Computed values

| crystal | space group | case | method | remark | result |
|---|---|---|---|---|---|
| rhombohedral NaPbF$_{3}$ | R3c | - | r²SCAN | - | average volume per atom 15.8 Å^3/atom |
| monoclinic La$_{4}$RhBr$_{5}$ | C2/m | - | HSE | - | maximum absolute local magnetic moment on La (atomic-sphere integration) 0.23 μB |
| triclinic C$_{26}$H$_{28}$CoN$_{6}$O$_{8}$ | P-1 | - | r2SCAN+rVV10 | - | onset of opposite-spin states below the top of the valence band 0.32 eV; CBM offset between the two spin channels 0.06 eV |
| hexagonal LaAu$_{2}$Zn$_{3}$ | P6/mmm | - | HSE | - | electronic DOS in a window of about ±0.2 eV centered on the Fermi energy 0.475 states/eV per atom |
| monoclinic TlPaVO$_{5}$ | C2/c | - | r²SCAN | - | m$_{h}$* (12° from a) 2.5 m_e; m* of holes at 12° from the normal to (001) 5.9 m_e; hole effective mass along b 6.0 m_e |
| monoclinic ordered MgGeAs$_{0.5}$P$_{1.5}$ | C2 | - | r²SCAN | - | magnetic moment per atom 0.00 μB per atom |
| triclinic AgZn$_{3}$InS$_{5}$ | P1 | S-site vacancy, site 1a at 0.39 0.02 0.99, in the growth that favours it most | r2SCAN with HSE06 band edges | further charges may be stable | E$_{f}$(q = +2, E$_{F}$ = E$_{VBM}$) 0.27 eV; E$_{f}$(q = +1, E$_{F}$ = E$_{VBM}$) 1.27 eV; E$_{f}$(q = 0, E$_{F}$ = E$_{VBM}$) 1.86 eV |
| cubic AgCu$_{3}$Ni$_{4}$O$_{12}$ | Im-3 | - | r2SCAN+U | - | NN Cu–O separation 1.83 Å; NN Ni–O separation 1.93 Å; NN Ag–O separation 2.58 Å |
| monoclinic ZnSb$_{2}$O$_{6}$ (zinc antimonate) | C2/m | - | HLE16 | doubtful | hole effective mass (harmonic mean over directions) 5.066 m_e |
| tetragonal In$_{2}$TeSe$_{4}$ | I4/m | - | r2SCAN+rVV10 | - | G-modulus 18.0 GPa; modulus of elasticity 43.7 GPa; Poisson's ratio 0.21; calculated density 5.61 g/cm3; hydrostatic bulk modulus 24.3 GPa; universal anisotropy factor A$_{U}$ 0.73 |
| PrRhO3 | Pnma | at 600 K | r²SCAN | - | phonon thermal conductivity along the a axis 3.7 W m⁻¹ K⁻¹; lattice thermal conductivity along the b axis 3.3 W m⁻¹ K⁻¹; phonon thermal conductivity parallel to c 3.5 W m⁻¹ K⁻¹ |
| monoclinic Y$_{3}$Au$_{3}$Zn$_{8}$ | C2/m | - | r²SCAN | - | Fermi-level DOS including spin-orbit effects 0.45 per eV per atom |
| tetragonal KInCl$_{4}$ | I4$_{1}$/a | - | PET-MAD-S 1.6 (machine-learned potential) | - | enthalpy of formation -1.71 eV atom⁻¹ |
| trigonal WSeS (tungsten sulfoselenide) | P-3m1 | - | r2SCAN+rVV10 | - | distance to the convex hull 11 meV per atom; E$_{coh}$ 5.48 eV atom⁻¹; calculated density 8.43 g/cm3; formation enthalpy with spin-orbit coupling -0.730 eV atom⁻¹ |
| tetragonal MgTl$_{2}$SiTe$_{4}$ | I-42m | (100) face, 4.2 Å film | r2SCAN+SOC | doubtful: it includes the strain energy of another functional's geometry | surface energy γ 0.21 J m-2 |
| tetragonal AgSc$_{4}$AlSe$_{8}$ | P-42m | -1.2% uniaxial strain along [100] | r²SCAN | - | calculated electronic band gap 1.93 eV |
| monoclinic Cu$_{2}$HgSiSe$_{3}$S | Cm | electrons as charge carriers | HSE06 + SOC | - | max. power factor/τ (Seebeck magnitude ≥ 100 μV/K, T = 300 K) 1.5 ×10¹⁰ W/(m K² s); max. power factor/τ (Seebeck magnitude ≥ 100 μV/K, T = 600 K) 4.3 ×10¹⁰ W/(m K² s) |
| trigonal LuCuSeS | P3m1 | - | r²SCAN | - | occupied Se 4p band centre relative to the VBM -3.89 eV; number of 3p electrons per sulfur atom in filled states 4.8; occupied S 3p band centre relative to the VBM -3.52 eV |
| orthorhombic GdYO$_{3}$ | Pnma | - | r2SCAN and HSE06 | has imaginary modes | ion-clamped dielectric constant 3.95; RI 1.99; birefringence magnitude 0.060; R (below E$_{g}$) 0.109; electronic polarizability volume 8.50 Å³ per formula unit; highest LO frequency of the IR-active modes 659 1/cm |
| trigonal Sc$_{3}$CNS | P-3m1 | - | r²SCAN | - | ε″ (interband, 3 eV) 4.8; ε″ (interband, 5 eV) 6.6 |
| 3R-silver indium oxide | - | -3% uniaxial strain along [11-20], other dimensions held | HSE | - | frequency of the lowest Γ-point optical mode (negative values denote imaginary frequencies) 79.21 1/cm |
| Pnma PtSi(011) on P63mc InN(10-10) | - | - | r2SCAN+rVV10 | - | shortest nearest-neighbour distance across the interface 1.74 Å; interface dipole potential step ΔV 0.60 eV |
| trigonal CaMn$_{2}$P$_{2}$ | P-3m1 | - | r²SCAN | - | electron band mass 0.82 m_e |
| Bi2ZnB2O7 | Pba2, no. 32 | - | AM05 | - | elastic stiffness coefficient c$_{33}$ 167 GPa; elastic stiffness coefficient c$_{44}$ 53.7 GPa; elastic stiffness coefficient c$_{66}$ 46.1 GPa |
| tetragonal Ni$_{2}$ZnGa$_{2}$ | P4/mbm | - | r²SCAN | - | lightness (L*) 81; CIELAB a* -1; CIELAB b* (+ yellow, − blue) 9; CIE 1976 a,b chroma 9 |
| trigonal ordered Sn$_{0.75}$Ge$_{0.25}$S$_{0.5}$Se$_{1.5}$ | P3m1 | - | SevenNet-0+D3(BJ) (machine-learned potential) | - | frequency of the lowest Γ-point optical mode (negative values denote imaginary frequencies) 11.79 1/cm |
| monoclinic CsLiMoF$_{6}$ | C2 | - | r2SCAN+U | - | μ_Mo 1.09 μB |
| cubic Sr$_{3}$SnO(100) grown on hexagonal Ta$_{2}$GaC(0001) | - | - | r2SCAN+rVV10 | - | separation work 2.07 J m-2; shortest nearest-neighbour distance across the interface 2.91 Å; Φ(Sr$_{3}$SnO) − Φ(Ta$_{2}$GaC) -1.85 eV |
| tetragonal La$_{2}$AsSe | P4/mmm | - | GGA-PBEsol | - | enthalpy of formation -1.83 eV atom⁻¹ |
| monoclinic ZnSiO$_{3}$(100) with a cubic Si(111) overlayer | - | - | r2SCAN+rVV10 with HSE06 band edges | - | valence-band offset (Si minus ZnSiO$_{3}$) 2.98 eV; conduction-band offset (Si minus ZnSiO$_{3}$) -1.46 eV |
| Tl(BF4)F | P-1 | - | r²SCAN | - | r2SCAN E$_{g}$ w/o SOC 3.17 eV |
| CaZrO3 | Cmcm | electrons | HSE06 + SOC | - | max. power factor/τ (Seebeck magnitude ≥ 100 μV/K, T = 600 K) 14 ×10¹⁰ W/(m K² s); max. power factor/τ (Seebeck magnitude ≥ 100 μV/K, T = 900 K) 34 ×10¹⁰ W/(m K² s) |